A native Pd interstitial in PdSeO3 [C2/m] (reservoirs: phases into which the host would decompose) was studied in r2SCAN+rVV10 with HSE06 band edges, where its formation energy with Fermi level in mid gap equals 1.96 eV.
Within r2SCAN+U, the (001) face of MoGaCa2O6 [P2_1/c] (terminated by half a plane of Ca2O2 over 2 O) is found to have a surface energy of 1.39 J/m².
Within r²SCAN, LaYFe2Si2 [P4mm] is found to have a bulk modulus of 73 GPa.
Nb3W2Mo3 [P-1] was studied in optB88-vdW, where its density of states within about 0.2 eV of the Fermi level equals 0.482 states/eV per atom.
Li on the Sr site in BiZnSr2P [P2_1/m] (Wyckoff position 2e (0.19, 0.25, 0.39), at the chemical potential limit most favorable to the defect) was studied in r2SCAN+rVV10 with HSE06 band edges, where its formation energy with Fermi level in mid gap equals 1.07 eV.
C12H20Si2 [C222_1] was studied in r2SCAN+rVV10, where its volume equals 9.4 Å³ per atom.
Within r²SCAN, SrTl2MoWO8 [R3m] is found to have an energy of formation of -2.21 eV per atom.
La5Ni2Cu5 [C2/m] was studied in r²SCAN, where its net moment equals 0.00 μB per atom.
In on Al's site in MgInAlTe4 [I-4] (in the growth that favours it most) was studied in r2SCAN+rVV10 with HSE06 band edges, where its formation energy with Fermi level in mid gap equals 0.02 eV.
Within r2SCAN+rVV10, C13H17NO2Se [P-1] is found to have a mean Bader charge (C) of 0.20 e, a mean Bader charge (H) of 0.07 e, a mean Bader charge (O) of -1.21 e, a mean Bader charge (N) of -1.29 e and a mean Bader charge (Se) of -0.14 e.
Within r²SCAN, Zn6MgY2 [P-3m1] is found to have a field gradient Vzz (Zn) of 2.77 ×10²¹ V/m², a field gradient's asymmetry (Zn) of 0.72, a quadrupole coupling size (Zn) of 8.18 MHz and a highest NQR line (Zn) of 2.27 MHz.
Within r²SCAN, SrMg4In15 [P4/mmm] is found to have a plasma frequency of 6.51 eV, a rms Fermi velocity of 9.99 ×10⁵ m/s, a resistivity times mean free path of 12.4 ×10⁻¹⁶ Ω m², a lowest plasma frequency of 5.58 eV, a highest plasma frequency of 6.93 eV and a resistivity times mean free path along best axis of 11.1 ×10⁻¹⁶ Ω m².